{"compound": "cubic CoS", "space_group": "F-43m, no. 216", "system": "temperature: 300", "method": "Boltzmann equation in the hybrid HSE06", "mean width of the phonons, as a share of their frequency, at 300 K by the Boltzmann equation in HSE06 [%]": 0.90, "share of the lattice thermal conductivity that is tunnelling between modes at 300 K by the Boltzmann equation in HSE06 [%]": 1.00}
{"compound": "CaY3Zr2N6", "space_group": "C2/m", "method": "r²SCAN", "states at the Fermi level per eV per atom of its element (Ca 3d)": 0.10, "states at the Fermi level per eV per atom of its element (Y 4d)": 0.21, "states at the Fermi level per eV per atom of its element (Zr 4d)": 0.31, "states at the Fermi level per eV per atom of its element (N 2p)": 0.047}
{"compound": "Zr6Ni16Si7 G-phase", "method": "r²SCAN", "phonon energy below which half of the resistivity at 77 K lies [meV]": 21}
{"compound": "cubic MnSc2O4", "space_group": "Fd-3m, no. 227", "method": "r2SCAN+U", "calculated least direct gap [eV]": 3.50}
{"compound": "tetragonal Cu2ScAlS4", "space_group": "I-42m, no. 121", "method": "HSE06", "calculated band gap [eV]": 2.69}
{"compound": "monoclinic Pd8InTe2", "space_group": "C2/m, no. 12", "method": "r²SCAN", "net moment [μB per atom]": 0.00}
{"compound": "triclinic Na3VSi4O11·H2O", "space_group": "P-1, no. 2", "method": "r2SCAN+U", "electron density of states mass [m_e]": 13, "effective density of conduction states at 300 K [per cm³]": 1.2e+21, "distance to the next conduction band of its spin [eV]": 0.12, "distance to the conduction bottom of the other spin [eV]": 1.23, "hole density of states mass [m_e]": 15, "effective density of valence states at 300 K [per cm³]": 1.4e+21}
{"compound": "trigonal Ti2CrN", "space_group": "P-3m1, no. 164", "system": "using the Hf2CrN cell parameters", "method": "PBEsol", "mean distance to the nearest neighbour [Å]": 2.340, "mean distance from the Ti site to its 3 nearest neighbours [Å]": 2.142}
{"compound": "LaCoRuGa2", "space_group": "I-4m2", "method": "r²SCAN", "quadrupole coupling size (Co) [MHz]": 16.5, "highest NQR line (Co) [MHz]": 3.53, "field gradient Vzz (Ru) [×10²¹ V/m²]": 7.74, "field gradient's asymmetry (Ru)": 0.00, "quadrupole coupling size (Ru) [MHz]": 86.1, "highest NQR line (Ru) [MHz]": 25.8}
{"compound": "tetragonal Sc2Ga8Al", "space_group": "P4/mmm, no. 123", "method": "r²SCAN", "unscreened plasma energy of free electrons [eV]": 5.68, "least unscreened plasma energy over polarisations [eV]": 5.11, "lowest plasmon [eV]": 14.45, "plasmonic quality −ε1/ε2 at 633 nm": 0.44, "sunlight absorbed by an opaque piece [%]": 27, "daylight through a 10 nm film [%]": 11}
{"compound": "tetragonal HfMnRu2", "space_group": "P4/mmm, no. 123", "method": "r²SCAN", "states at Fermi level with spin-orbit coupling [per eV per atom]": 0.45, "cohesive energy with spin-orbit coupling [eV/atom]": 5.84}
{"compound": "tetragonal NiPdPtSn", "space_group": "P4/nmm, no. 129", "method": "r²SCAN", "reflectance (450 nm) [%]": 51, "reflectance (550 nm) [%]": 54, "reflectance (633 nm) [%]": 58, "reflectance (650 nm) [%]": 59}
{"compound": "trigonal LiTaCl6", "space_group": "P-31m, no. 162", "method": "r2SCAN+rVV10", "cohesive energy with spin-orbit coupling [eV/atom]": 3.89}
{"compound": "BaZrAs2", "space_group": "P63/mmc", "method": "PBEsol", "lowest optical phonon at the zone centre (negative if imaginary) [cm⁻¹]": 61.49}
{"compound": "monoclinic KPb2UBr8", "space_group": "P2/m, no. 10", "method": "r2SCAN+U shifted to the HSE06 gap", "calculated onset above band gap [eV]": 0.25, "onset of direct absorption at 10 per μm [eV]": 4.63, "direct absorption at 589 nm [per μm]": 0.00, "efficiency of an ideal solar cell 0.5 μm thick by direct absorption [%]": 13.1}
{"compound": "monoclinic Ti2Bi5S12", "space_group": "C2/m, no. 12", "method": "MACE-MPA-0 (machine-learned potential)", "lowest optical phonon at the zone centre (negative if imaginary) [cm⁻¹]": 22.34}